Calculated properties

Within Boltzmann equation in the hybrid HSE06, BaSr2Y2Cu2PtO10 (space group C2/m) (temperature: 300) is found to have a mean width of the phonons, as a share of their frequency, at 300 K by the Boltzmann equation in HSE06 of 10.15 %.

Within Boltzmann equation in the hybrid HSE06, cubic strontium manganite (temperature: 300) is found to have a mean width of the phonons, as a share of their frequency, at 300 K by the Boltzmann equation in HSE06 of 2.71 % and a share of the lattice thermal conductivity that is tunnelling between modes at 300 K by the Boltzmann equation in HSE06 of 5.07 %.